First-principles data

Q: What does r²SCAN give for CrRhAs2 (space group Pmn21)?
A: The energy above the convex hull is 28 meV per atom, the E_coh is 4.12 eV/atom, the DOS at E_F is 0.38 per eV per atom, the γ_band is 3.56 mJ/(mol K²) and the ρ_calc is 8.02 g/cm³.

Q: What does r²SCAN give for La5Ag2Zn (space group I4/mcm)?
A: The energy above the convex hull is 36 meV per atom, the E_coh is 3.55 eV/atom, the DOS at E_F is 1.18 per eV per atom, the γ_band is 22.16 mJ/(mol K²) and the ρ_calc is 6.88 g/cm³.

Q: What does r²SCAN give for Mg4Ag4Zn3 (space group I4/mmm)?
A: The energy above the convex hull is 57 meV per atom, the E_coh is 2.19 eV/atom, the DOS at E_F is 0.27 per eV per atom, the γ_band is 7.0 mJ/(mol K²) and the ρ_calc is 6.39 g/cm³.

Task: estimate the r²SCAN result for Zr5Si2Bi2 (space group Cmce).
Answer: energy above the convex hull 0.0 meV per atom, E_coh 5.46 eV/atom, DOS at E_F 0.65 per eV per atom, γ_band 13.77 mJ/(mol K²), ρ_calc 7.93 g/cm³ and formation energy with SOC -0.739 eV/atom